When tetragonal BrCeN (space group P4/nmm, No. 129) is calculated with r2SCAN+rVV10, the electron effective mass m* is 21.00 m_0.